First-principles data

We ran PBE on MoSiC2 in P63mc, No. 186 and found that its unit cell volume (Z = 2) is 94.09 Å³.

We ran TM on SnPdAu2 in I-4m2, No. 119 and found that its cell volume is 139.2 Å³ and its number of atoms in the cell is 8.